Computed values

Calculations on Rb$_{2}$PdP$_{2}$ (space group No. 63) with PBEsol yield a cell volume V (20 atoms) of 560.0 Å³.
Calculations on NaBO$_{2}$ (space group No. 62) with r²SCAN yield a cell volume V of 180.5 Å³ and a number of atoms in the cell of 16.
Calculations on BaLaMg$_{10}$ (space group No. 47) with r²SCAN yield a unit cell volume (12 atoms) of 332.4 Å³ and a volume per atom of 27.70 Å³.
With r2SCAN+rVV10, we obtain for In2GaBi2 (space group Ibam) a volume of the unit cell (Z = 4) of 526.8 Å³.
Calculations on Ba$_{2}$CdUO$_{6}$ (space group No. 225) with r²SCAN yield a unit cell volume (40 atoms) of 647.6 Å³ and a volume per atom of 16.19 Å³.
With PBEsol, we obtain for Y$_{2}$V$_{2}$O$_{7}$ (space group No. 227) a cell volume V of 984.9 Å³ and a number of formula units Z of 8.
With PBEsol, we obtain for MgY$_{6}$Ru$_{5}$ (space group No. 71) a conventional cell volume (24 atoms) of 474.0 Å³ and a volume per atom of 19.75 Å³.
With HSE06, we obtain for CdZnPb$_{2}$Bi$_{4}$ (space group No. 82) a unit cell volume of 606.8 Å³, a number of formula units Z of 2 and a volume per atom of 37.92 Å³.
Calculations on TaCoB$_{2}$ (space group No. 62) with PBEsol yield a volume of the conventional unit cell (16 atoms) of 149.1 Å³.
With rigid-ion Morse (force field), we obtain for tetragonal SrTiO3 (space group I4/mcm) (remark: doubtful) a unit cell volume (20 atoms) of 241.4 Å³.
With LDA, we obtain for W$_{2}$HfSnS$_{8}$ (space group No. 25) a volume of the unit cell of 229.3 Å³ and a number of atoms in the cell of 12.
Calculations on Cu$_{2}$SbPS$_{6}$ (space group No. 8) with BEEF-vdW yield a cell volume (20 atoms) of 497.8 Å³.
With PET-MAD-S 1.6 (machine-learned potential), we obtain for RbNa$_{2}$TaSe$_{4}$ (space group No. 121) a volume of the unit cell (Z = 2) of 507.5 Å³.
With r2SCAN+D3(BJ), we obtain for SiS (space group No. 36) a volume of the conventional unit cell (Z = 4) of 176.7 Å³.
Calculations on Sc$_{3}$PtGa$_{2}$Al$_{3}$ (space group No. 189) with AM05 yield a unit cell volume (Z = 1) of 156.1 Å³.
Calculations on LaRh4In4 (space group I4/mmm) with r²SCAN yield a volume of the unit cell (Z = 2) of 353.7 Å³ and a volume per atom of 19.65 Å³.
With HSE06, we obtain for TaNbCo2Si2 (space group P-4m2) a conventional cell volume of 86.40 Å³ and a number of formula units Z of 1.
Calculations on ScIn2P2As (space group P-6m2) with PBE+D3(BJ) yield a volume of the conventional unit cell (6 atoms) of 163.1 Å³.
Calculations on Ta$_{6}$CSb (space group No. 148) with MACE-MPA-0 (machine-learned potential) yield a unit cell volume (hexagonal axes) of 404.7 Å³, a number of formula units Z of 3 and a volume per atom of 16.86 Å³.
Calculations on Al$_{3}$InP$_{2}$As$_{2}$ (space group No. 6) with GFN1-xTB (tight binding) yield a unit cell volume of 180.3 Å³ and a number of atoms in the cell of 8.
Calculations on HfZr3N4 (space group C2/m) with PBE yield a cell volume of 192.3 Å³ and a number of atoms in the cell of 16.
With r2SCAN+rVV10, we obtain for RbZn$_{2}$AlAs$_{2}$Se (space group No. 131) a unit cell volume (14 atoms) of 344.3 Å³.
Calculations on Co$_{2}$Pt$_{3}$Cu (space group No. 123) with HSE06 yield a cell volume V (Z = 1) of 84.00 Å³ and a volume per atom of 14.00 Å³.
Calculations on LiCdSb (space group F-43m) with r²SCAN yield a volume of the unit cell (12 atoms) of 298.6 Å³ and a volume per atom of 24.88 Å³.
Calculations on SrCaTa$_{2}$O$_{6}$ (space group No. 123) with PBE yield a volume of the conventional unit cell (10 atoms) of 132.4 Å³ and a volume per atom of 13.24 Å³.
Calculations on PbSi2Ge3 (space group P3m1) with optB88-vdW yield a unit cell volume (12 atoms) of 306.4 Å³.
With r²SCAN, we obtain for CdTh(AsO$_{4}$)$_{2}$ (space group No. 119) a volume of the unit cell (24 atoms) of 331.4 Å³.
With PBEsol, we obtain for IrPtRh$_{4}$Co$_{6}$ (space group No. 1) a unit-cell volume of 148.2 Å³ and a number of formula units Z of 1.
Calculations on Pt2Co2Cu11Ni (space group I4/mmm) with PBE yield a volume of the unit cell of 394.0 Å³ and a number of atoms in the cell of 32.
With PET-OMat-S (machine-learned potential), we obtain for Ba$_{4}$NiP (space group No. 10) a unit cell volume (6 atoms) of 289.2 Å³.
Calculations on PbNiO$_{3}$ (space group No. 161) with r²SCAN yield a volume of the conventional unit cell (hexagonal axes) of 350.7 Å³ and a number of formula units Z of 6.
With PBEsol, we obtain for Ag2SbAlS4 (space group I-4) a unit cell volume of 373.8 Å³ and a number of formula units Z of 2.